First-principles data

| compound | symmetry | system | method | remark | result |
|---|---|---|---|---|---|
| Sc2TeSe2 | Immm | positive charge carriers (holes) | r2SCAN+SOC | The undoped crystal's own electrons and holes change the coefficient by 10 μV/K or more up to 10¹⁸ per cm³ at 900 K, and the second set's often at heavier doping and lower temperature too. Those values hang on the gap, and on giving electrons and holes the same relaxation time. r2SCAN usually makes a gap too narrow. HSE06 gives these bands a gap of 1.16 eV | highest power factor over relaxation time (300 K) 8.0 ×10¹⁰ W/(m K² s); highest power factor over relaxation time (600 K) 22 ×10¹⁰ W/(m K² s); highest power factor over relaxation time (900 K) 36 ×10¹⁰ W/(m K² s) |
| BeSiSb2 | I-42d | electrons | HSE06+SOC | - | highest power factor over relaxation time (300 K) 5.9 ×10¹⁰ W/(m K² s); highest power factor over relaxation time (600 K) 25 ×10¹⁰ W/(m K² s); highest power factor over relaxation time (900 K) 57 ×10¹⁰ W/(m K² s) |
| La2Zr2O7 | Cmc21 | positive charge carriers (holes) | HSE06+SOC | The holes are so heavy that they may hop rather than move in bands, which the calculation assumes | highest power factor over relaxation time (300 K) 10 ×10¹⁰ W/(m K² s); highest power factor over relaxation time (600 K) 14 ×10¹⁰ W/(m K² s); highest power factor over relaxation time (900 K) 15 ×10¹⁰ W/(m K² s) |
| Bi5CuS8 | C2 | positive charge carriers (holes) | r2SCAN+SOC | The undoped crystal's own electrons and holes change the coefficient by 10 μV/K or more up to 10²⁰ per cm³ at 300 K, up to 10²⁰ at 600 K and up to 10²¹ at 900 K, and the second set's often at heavier doping and lower temperature too. Those values, of which some even have their sign reversed, hang on the overlap, and on giving electrons and holes the same relaxation time. r2SCAN can close a real gap. HSE06 gives these bands a gap of 0.32 eV | highest power factor over relaxation time (with a coefficient of at least 100 microvolt per K, 900 K) 15 ×10¹⁰ W/(m K² s) |
| Sb3AsTe6 | P21/m | conduction electrons | r2SCAN+SOC | The undoped crystal's own electrons and holes change the coefficient by 10 μV/K or more up to 10¹⁸ per cm³ at 300 K, up to 10¹⁹ at 600 K and up to 10²⁰ at 900 K, and the second set's often at heavier doping and lower temperature too. Those values hang on the gap, and on giving electrons and holes the same relaxation time. r2SCAN usually makes a gap too narrow. HSE06 gives these bands a gap of 0.28 eV | highest power factor over relaxation time (300 K) 3.7 ×10¹⁰ W/(m K² s); highest power factor over relaxation time (600 K) 9.5 ×10¹⁰ W/(m K² s); highest power factor over relaxation time (900 K) 15 ×10¹⁰ W/(m K² s) |
| PdSb2S4 | P21/c | positive charge carriers (holes) | r2SCAN+SOC | The undoped crystal's own electrons and holes change the coefficient by 10 μV/K or more up to 10¹⁹ per cm³ at 900 K, and the second set's often at heavier doping and lower temperature too. Those values hang on the gap, and on giving electrons and holes the same relaxation time. r2SCAN usually makes a gap too narrow. HSE06 gives these bands a gap of 1.40 eV | highest power factor over relaxation time (300 K) 4.0 ×10¹⁰ W/(m K² s); highest power factor over relaxation time (600 K) 11 ×10¹⁰ W/(m K² s); highest power factor over relaxation time (900 K) 19 ×10¹⁰ W/(m K² s) |
| BaSrTiO4 | I4mm | conduction electrons | HSE06+SOC | - | highest power factor over relaxation time (300 K) 9.1 ×10¹⁰ W/(m K² s); highest power factor over relaxation time (600 K) 18 ×10¹⁰ W/(m K² s); highest power factor over relaxation time (900 K) 25 ×10¹⁰ W/(m K² s) |
| CuGaS2 | Pmn21 | electrons | HSE06+SOC | - | highest power factor over relaxation time (with a coefficient of at least 100 microvolt per K, 600 K) 4.5 ×10¹⁰ W/(m K² s); highest power factor over relaxation time (with a coefficient of at least 100 microvolt per K, 900 K) 11 ×10¹⁰ W/(m K² s) |
| Fe3C-type Pd3Si | - | conduction electrons | r2SCAN+SOC | The undoped crystal's own electrons and holes change the coefficient by 10 μV/K or more up to 10²¹ per cm³ at 300 K, up to 10²¹ at 600 K and up to 10²¹ at 900 K, and the second set's often at heavier doping and lower temperature too. Those values, of which some even have their sign reversed, hang on the overlap, and on giving electrons and holes the same relaxation time | highest power factor over relaxation time (300 K) 0.72 ×10¹⁰ W/(m K² s); highest power factor over relaxation time (600 K) 0.54 ×10¹⁰ W/(m K² s); highest power factor over relaxation time (900 K) 0.60 ×10¹⁰ W/(m K² s) |
| CaSnV2O8 | C2/m | holes | HSE06+SOC | - | highest power factor over relaxation time (300 K) 8.4 ×10¹⁰ W/(m K² s); highest power factor over relaxation time (600 K) 23 ×10¹⁰ W/(m K² s); highest power factor over relaxation time (900 K) 33 ×10¹⁰ W/(m K² s) |
| Ba4ZrTi3O12 | R-3m | conduction electrons | HSE06+SOC | - | highest power factor over relaxation time (with a coefficient of at least 100 microvolt per K, 300 K) 3.3 ×10¹⁰ W/(m K² s); highest power factor over relaxation time (with a coefficient of at least 100 microvolt per K, 600 K) 11 ×10¹⁰ W/(m K² s) |
| Tl2PbZrSe4 | C2/c | conduction electrons | r2SCAN+SOC | The undoped crystal's own electrons and holes change the coefficient by 10 μV/K or more up to 10¹⁸ per cm³ at 900 K, and the second set's often at heavier doping and lower temperature too. Those values hang on the gap, and on giving electrons and holes the same relaxation time. r2SCAN usually makes a gap too narrow. HSE06 gives these bands a gap of 0.82 eV | highest power factor over relaxation time (with a coefficient of at least 100 microvolt per K, 300 K) 2.7 ×10¹⁰ W/(m K² s) |